DFT results

According to AM05, In5Ga2As3Bi4 (R3m) has a volume of 32.7 Å³/atom. At the HSE06+D3 level, C4H12Br4FeP (F-43m) (+1% biaxial strain in the (001) plane) shows a volume of 15.9 Å³/atom. According to r2SCAN+U+rVV10, (H3O)2LiTiF6 (C2/m) has a volume of 9.2 Å³/atom. At the r2SCAN+rVV10 level, AlTe (Fmm2) shows a volume of 31.7 Å³/atom. According to r2SCAN, ZnHf4N2 (Cmcm) has a volume of 14.9 Å³/atom. At the r2SCAN level, ordered BaAl0.5Ga0.5SnH (P3m1) (+0.75% uniaxial strain along [0001]) shows a volume of 24.5 Å³/atom. At the rVV10 level, PtSeTe (P-3m1) (-0.75% uniaxial strain along [1-100]) shows a volume of 23.9 Å³/atom. According to PET-OMat-S (machine-learned potential), Cu4W (I4/m) has a volume of 12.7 Å³/atom. According to PET-MAD-S 1.6 (machine-learned potential), Ti2SiWC4 (Cm) has a volume of 12.3 Å³/atom. At the SCAN level, Fe4Pt3Ni (Pmmm) shows a volume of 12.9 Å³/atom. According to r2SCAN, Zn4AgPt3 (Pmmm) has a volume of 14.5 Å³/atom. According to r2SCAN, Sn3SrF12 (P21) has a volume of 16.3 Å³/atom.